At the GGA-PBEsol level, orthorhombic CoFeNiPd (Pmmm, #47) shows a unit cell volume (Z = 1) of 47.09 Å³.

According to r²SCAN, rhombohedral LaAlO3 (R-3c) has a volume of the unit cell (hexagonal axes, 30 atoms) of 326.4 Å³.

According to r2SCAN+SOC, orthorhombic AlGeHf2Si (Imm2, #44) has a unit cell volume of 170.8 Å³ and a number of formula units Z of 2.

According to GGA-PBEsol, half-Heusler HfIrAs (F-43m) has a cell volume (Z = 4) of 223.1 Å³.

At the rigid-ion Morse (force field) level, B1 OSr shows a cell volume (8 atoms) of 136.2 Å³ and a volume per atom of 17.03 Å³.

At the r²SCAN level, orthorhombic AlOSnTaTi5 (Pmn21, #31) shows a unit-cell volume (18 atoms) of 283.0 Å³.

At the r²SCAN level, La6NiRhIn2 (P-1) shows a cell volume V of 323.0 Å³, a number of atoms in the cell of 10 and a volume per atom of 32.30 Å³.

At the GGA-PBEsol level, rhombohedral Pd3PtSr2 (R-3m, #166) shows a volume of the conventional unit cell (hexagonal axes, 18 atoms) of 353.0 Å³.